Simulation summary

AlScIn2N4 (space group C2/m, monoclinic) / r2SCAN+D3(BJ)-ATM / theoretical minimum direct energy gap: 2.391 eV
Sn3Se4 (space group C2/m, monoclinic), (110) slab, 3.8 Å slab / PBEsol / theoretical minimum direct energy gap: 0.527 eV
GeSnSeTe (space group P63mc, hexagonal) / LC-ωPBE / theoretical minimum direct energy gap: 5.042 eV
Ca2PtH4 (space group I4/mmm) / HSE06 / theoretical minimum direct energy gap: 1.078 eV / directional harmonic mean hole mass ⟨1/m_h*⟩⁻¹: 0.323 m0
LaScInN3 (space group Imm2) / LDA / theoretical minimum direct energy gap: 0.553 eV
RuIn3 (space group P42/mnm, tetragonal), (110)-plane biaxial strain: +2%, cell clamped out of plane / HSE06 / theoretical minimum direct energy gap: 0.990 eV / strain energy per atom: 11.81 meV per atom / average in-plane normal stress (+ tensile, − compressive): 4.044 GPa
GaAl3N2P2 (space group Cm, monoclinic) / HSE06 / theoretical minimum direct energy gap: 0.212 eV
InAl5As3Sb3 (space group P3m1, trigonal) / HSE06 / theoretical minimum direct energy gap: 1.064 eV
SrScAgS3 (space group Cmcm, orthorhombic) / r2SCANh / theoretical minimum direct energy gap: 2.448 eV
GaAsO4 (space group C2221, orthorhombic), lattice fixed to that of GaPO4 / HSE06 / theoretical minimum direct energy gap: 5.509 eV
In3Ga2P3As2 (space group Imm2) / HSE06 / theoretical minimum direct energy gap: 1.172 eV
Cd2Zn3Se5 (space group I-4m2), +3.6% biaxial strain in the (001) plane, other dimensions held / r2SCAN+D3(BJ) / theoretical minimum direct energy gap: 1.252 eV
C4H4I2 (space group P-1) / evGW0@r2SCAN / theoretical minimum direct energy gap: 5.398 eV
Ba4SbBr5 (space group C2/m, monoclinic), (110) slab, 9.5 Å slab / PBEsol / theoretical minimum direct energy gap: 1.574 eV
AgAuZnSiSe4 (space group I-4) / HLE16 / theoretical minimum direct energy gap: 1.113 eV
AlB3N4 (space group P-43m, cubic) / LMBJ / theoretical minimum direct energy gap: 5.100 eV
CuAl3As2S2 (space group P-4m2, tetragonal) / HSE06 / theoretical minimum direct energy gap: 2.319 eV / directional harmonic mean hole mass ⟨1/m_h*⟩⁻¹: 0.438 m0
Pb4Sb6S13 (space group P1), at 1 GPa / HSE06 / theoretical minimum direct energy gap: 1.517 eV
Al2In2PAsSb2 (space group Cm, monoclinic), uniaxial ε_[100] = -1.5%, ε_⊥ = 0 / HSE06 / theoretical minimum direct energy gap: 0.485 eV / strain energy per atom: 2.332 meV per atom / σ (uniaxial, tension positive): -1.797 GPa
VFe4AlSi2 (space group R-3m, rhombohedral) / r2SCAN+rVV10 / theoretical minimum direct energy gap: 0.746 eV
Ga4BPAs4 (space group Imm2, orthorhombic) / evGW0@r2SCAN / theoretical minimum direct energy gap: 0.961 eV
KCuH2 (space group C2/m), +3% uniaxial strain along [001], other dimensions held / PBEsol / theoretical minimum direct energy gap: 1.409 eV
BeZnSeTe (space group P3m1, trigonal), pressure: 1 GPa / DD-RSH-CAM / theoretical minimum direct energy gap: 2.663 eV
Al4InP3Se3 (space group Pmm2, orthorhombic) / GW (G0W0 from HSE06) / theoretical minimum direct energy gap: 2.483 eV